First-principles data

CoAuO2 (R-3m), 300 K | r²SCAN+U | lattice thermal conductivity 73 W/(m K) | isotopically pure lattice thermal conductivity 73 W/(m K) | lattice thermal conductivity in 100 nm grains 37 W/(m K) | lattice thermal diffusivity 26 mm²/s | isochoric heat capacity 2.77 MJ/(m³ K) | heat capacity weighted anharmonic linewidth percent of frequency 0.45
CrH16C8O2Br2 (P-1) | r²SCAN+rVV10 | vibrational free energy (50 K) 224 meV/atom | vibrational free energy (100 K) 223 meV/atom | vibrational free energy (200 K) 216 meV/atom | vibrational free energy (298 K) 206 meV/atom | vibrational free energy (600 K) 156 meV/atom | vibrational free energy (1000 K) 56 meV/atom
(Cu0.75Ag0.25)2O (Pn-3m), configurationally random alloy | r2SCAN | formation energy -0.41 eV/atom
MgTa3Ru4 (I4/mmm) | r2SCAN | superconducting gap 0.094 meV | gap spread 110 % | London penetration depth 69 nm | coherence length 580 nm | Sommerfeld coefficient with phonon enhancement 13 mJ/(K² mol of formula units) | states of both spins at Fermi level 0.49 per eV per atom
Ca6Ag5Sb (Immm) | r2SCAN | plasma frequency 3.54 eV | rms Fermi velocity 5.18 ×10⁵ m/s | resistivity times mean free path 22.0 ×10⁻¹⁶ Ω m² | lowest plasma frequency 2.84 eV | highest plasma frequency 3.92 eV | resistivity times mean free path along best axis 18.4 ×10⁻¹⁶ Ω m²
Ba2Ag2SbP (P-6m2) | r²SCAN+rVV10 | rms displacement along one axis at 298 K (Ba) 0.103 Å | rms displacement along one axis at 298 K (Ag) 0.117 Å | rms displacement along one axis at 298 K (Sb) 0.103 Å | rms displacement along one axis at 298 K (P) 0.104 Å
TaTiVCu (Ama2) | optB88-vdW | density of states within about 0.4 eV of the Fermi level 1.099 states/eV per atom | energy of mixing from Ti2VCu and Ta2VCu in the P42/mmc structure -24.76 meV/atom
Cu2InGaS4 (I-4), In vacancy | r²SCAN with HSE06 band edges (remark: further charges may be stable) | unpaired electrons (charge -1) 2 | unpaired electrons (charge -2) 1 | unpaired electrons (charge -3) 0.00
LaClBrI (R3m) | HSE06+D3 | computed band gap 3.79 eV
FePtCl6·6H2O (P-1) | r²SCAN+U+rVV10 | electron mass (at 18° from a) 44 m_e | electron mass (at 18° from [01−1]) 48 m_e
ZrTi2Pd4Sb4 (Pm) | r2SCAN | electrons per atom (filled shells, Zr 4d) 3.0 | band centre from the Fermi level (filled shells, Zr 4d) -2.49 eV | electrons per atom (filled shells, Ti 3d) 2.9 | band centre from the Fermi level (filled shells, Ti 3d) -1.71 eV | electrons per atom (filled shells, Pd 4d) 9.3 | band centre from the Fermi level (filled shells, Pd 4d) -3.59 eV
La6Pt5Cu (P-1) | r2SCAN | electrons per atom (filled shells, Cu 3d) 9.7 | band centre from the Fermi level (filled shells, Cu 3d) -2.78 eV
Y4BiP2Se (P2/m) | BEEF-vdW | density of states within about 0.2 eV of the Fermi level 0.300 states/eV per atom
Zn3Ga8 (Pm-3m) | r2SCAN | reflectance (450 nm) 83 % | reflectance (550 nm) 83 % | reflectance (633 nm) 84 % | reflectance (650 nm) 84 %
C12H12CaN2O8 (P2_1/c) | r²SCAN+rVV10 | elastic constant (C46) 6.4 GPa
Au2Al2Sn (I4/mmm) | r2SCAN | electrons per atom (filled shells, Au 5d) 9.6 | band centre from the Fermi level (filled shells, Au 5d) -5.73 eV | electrons per atom (filled shells, Al 3p) 2.2 | band centre from the Fermi level (filled shells, Al 3p) -4.66 eV | electrons per atom (filled shells, Sn 5s) 1.8 | band centre from the Fermi level (filled shells, Sn 5s) -6.34 eV
K6Li3Al3Sb2As4 (Ibam) | r²SCAN+rVV10 | shear modulus 17 GPa | Young's modulus 43 GPa
anti-ThCr2Si2-type Er2BiO2 (I4/mmm) | r2SCAN | volume 19.5 Å³/atom
LaPt3As (I4mm) | r2SCAN | electrons per atom (filled shells, As 4s) 1.5 | band centre from the Fermi level (filled shells, As 4s) -12.48 eV | electrons per atom (filled shells, As 4p) 3.4 | band centre from the Fermi level (filled shells, As 4p) -5.19 eV
Na2PbHfCl8 (P2/m) | r²SCAN+rVV10 | electron density of states mass 5.6 m_e | effective density of conduction states at 300 K 3.3e+20 per cm³ | distance to the next conduction band 0.17 eV | hole mass 0.80 m_e | hole density of states mass 2.5 m_e | effective density of valence states at 300 K 9.9e+19 per cm³
Y6AlTe3Se2 (C2/m) | r²SCAN+rVV10 | reflectance (450 nm) 27 % | reflectance (550 nm) 32 % | reflectance (633 nm) 36 % | reflectance (650 nm) 37 %
Bi2SSeTe (Pm) | HSE06+D3 | mean distance from Bi to its 6 nearest neighbours 2.965 Å
Ag2SnSe3, (010) film, about 13 Å thick ({110} on the underlying cubic axes), with Te for the outermost Se | PBEsol | density of states within about 0.2 eV of the Fermi level 0.192 states/eV per atom
UP2O6F2 (P-3m1) | r²SCAN+rVV10 | energy above hull 0.0 meV/atom | cohesive energy 5.83 eV/atom | density 4.79 g/cm³ | formation energy with spin-orbit coupling -2.928 eV/atom